* Ag1 Ba1 S3 Sm1 (Cmcm): r2SCAN+rVV10 shifted to the HSE06 gap refractive index in the long-wavelength limit 2.44, electronic part of the relative permittivity (ε$_{el}$) 5.95, refractive index at a wavelength of 589 nm 2.58, long-wavelength refractive-index anisotropy 0.066, birefringence value (Δn) at λ = 589 nm 0.082, direct absorption onset at α = 1 μm⁻¹ 2.89 eV